DFT results

Formula  Space group  System  Theory  Phonon frequency below which 50% of the heat is carried [cm⁻¹]  Phonon frequency below which 90% of the heat is carried [cm⁻¹]
monoclinic CuAl₅Se₈  C2, monoclinic  at 300 K  r2SCAN  36  73
monoclinic CoVO₄  C2/m, monoclinic  at 300 K  r²SCAN+U  94  273
rhombohedral PtSc₆O₁₂  R3̄, rhombohedral  at 300 K  r2SCAN  64  239
monoclinic Bi₂O₃  P2₁/c, monoclinic  at 300 K  r2SCAN  24  221